Computed values

[r²SCAN + SOC] RhSbO4 [I41md], electrons (remark: The undoped crystal's own electrons and holes change the coefficient by 10 μV/K or more up to 10¹⁹ per cm³ at 900 K, and the second set's often at heavier doping and lower temperature too. Those values hang on the gap, and on giving electrons and holes the same relaxation time. r2SCAN usually makes a gap too narrow. HSE06 gives these bands a gap of 1.98 eV): highest power factor over relaxation time (300 K) = 6.8 ×10¹⁰ W/(m K² s), highest power factor over relaxation time (600 K) = 24 ×10¹⁰ W/(m K² s), highest power factor over relaxation time (900 K) = 40 ×10¹⁰ W/(m K² s)